First-principles data

Q: What does r2SCAN give for MgMo2B2 (P4/mbm)?
A: The conventional cell volume (10 atoms) is 113.3 Å³.

Q: What does PBE give for Hg2SeS (P-4m2, tetragonal)?
A: The conventional cell volume is 114.8 Å³, the number of formula units Z is 1 and the volume per atom is 28.69 Å³.

Q: What does r2SCAN give for Li2CuSn2 (P-3m1, trigonal)?
A: The conventional cell volume is 187.6 Å³, the number of formula units Z is 2 and the volume per atom is 18.76 Å³.

Task: estimate the r²SCAN+rVV10 result for CoGaHfS5 (P-1).
Answer: conventional cell volume (32 atoms) 606.7 Å³

Task: estimate the PBE result for EuPbTe2 (R-3m, rhombohedral).
Answer: conventional cell volume (hexagonal axes) 427.5 Å³ and number of formula units Z 3

Task: estimate the PET-MAD-S 1.6 (machine-learned potential) result for Mo4Ru5Al (P4/mmm, tetragonal).
Answer: conventional cell volume (Z = 1) 143.9 Å³ and volume per atom 14.39 Å³

Q: What does r²SCAN+rVV10 give for CaMgCd4Sb4 (P-3m1)?
A: The conventional cell volume is 273.9 Å³ and the number of formula units Z is 1.

Task: estimate the PBEsol result for IrPdNi2Si2Ge2 (Pm, monoclinic).
Answer: conventional cell volume (8 atoms) 110.3 Å³ and volume per atom 13.79 Å³

Q: What does HSE06 give for tetragonal AgGaS2?
A: The conventional cell volume (16 atoms) is 347.3 Å³.

Task: estimate the LDA result for BiSbSeTe2 (R3m).
Answer: conventional cell volume (hexagonal axes) 455.2 Å³ and number of atoms in the cell 15

Q: What does r²SCAN+D3 give for MgCd3Te4 (R3m, rhombohedral)?
A: The conventional cell volume (hexagonal axes) is 822.2 Å³ and the number of atoms in the cell is 24.

Task: estimate the PBEsol result for Al3BAs4 (Cm, monoclinic).
Answer: conventional cell volume 326.9 Å³ and number of atoms in the cell 16

Task: estimate the r2SCAN result for Rb3GdBr6 (C2/c, monoclinic).
Answer: conventional cell volume (80 atoms) 3054 Å³

Q: What does r2SCAN give for LiMgGaAlPbBi (P3, trigonal)?
A: The conventional cell volume (Z = 6) is 883.1 Å³ and the volume per atom is 24.53 Å³.

Task: estimate the vdW-DF3-opt2 result for half-Heusler ErPdBi.
Answer: conventional cell volume 291.4 Å³, number of atoms in the cell 12 and volume per atom 24.28 Å³

Q: What does HSE06 give for cubic CaVO3 (Pm-3m)?
A: The conventional cell volume (5 atoms) is 53.46 Å³.